Simulation summary

When Ga<sub>3</sub>Bi (No. 194) is calculated with DFT (PBEsol), the cell volume V is 174.0 Å³, the number of formula units Z is 2 and the volume per atom is 21.76 Å³.
When K3YIr2O9 (P63/mmc) is calculated with r2SCAN meta-GGA, the cell volume V (30 atoms) is 440.7 Å³.
We ran r2SCAN meta-GGA on Cs4NaNp3O12 (Immm) and found that its cell volume V is 699.6 Å³ and its number of formula units Z is 2.
We ran r2SCAN meta-GGA on K2MoBr5I (I4mm) and found that its cell volume V is 609.4 Å³ and its number of atoms in the cell is 18.
When Sr<sub>2</sub>PtZn (No. 194) is calculated with r2SCAN+rVV10, the cell volume V (Z = 2) is 259.7 Å³ and the volume per atom is 32.46 Å³.
We ran r2SCAN meta-GGA on Sr<sub>2</sub>Ca<sub>3</sub>Pd<sub>2</sub>Pb (No. 121) and found that its cell volume V is 980.5 Å³ and its number of formula units Z is 4.
When Fe2Ta4O13 (C2/c) is calculated with r2SCAN meta-GGA, the cell volume V is 935.6 Å³ and the number of atoms in the cell is 76.
We ran PET-OMat-S (machine-learned potential) on Ca2TiMnO6 (P4/mmm) (remark: not the ground state) and found that its cell volume V (10 atoms) is 113.7 Å³.
When Mn<sub>2</sub>NiHgAl<sub>4</sub> (No. 47) is calculated with PET-OMat-S (machine-learned potential), the cell volume V is 114.7 Å³, the number of atoms in the cell is 8 and the volume per atom is 14.33 Å³.
We ran r2SCAN+rVV10 on RbAlS<sub>2</sub> (No. 70) and found that its cell volume V is 1765 Å³, its number of formula units Z is 16 and its volume per atom is 27.58 Å³.
When AuGaNI (No. 160) is calculated with rev-vdW-DF2, the cell volume V (hexagonal axes) is 254.1 Å³, the number of formula units Z is 3 and the volume per atom is 21.18 Å³.
When Hf<sub>2</sub>C (No. 164) is calculated with r2SCAN meta-GGA, the cell volume V (Z = 1) is 49.21 Å³ and the volume per atom is 16.40 Å³.